DFT results

| formula | symmetry | theory | energy above hull [meV/atom] | cohesive energy [eV/atom] | states at Fermi level [per eV per atom] | unenhanced Sommerfeld coefficient [mJ/(mol K²)] | density [g/cm³] | formation energy with spin-orbit coupling [eV/atom] |
|---|---|---|---|---|---|---|---|---|
| tetragonal Sc2HfZn3 | P4/mmm | DFT-r2SCAN | 15 | 3.48 | 0.65 | 9.18 | 7.08 | -0.342 |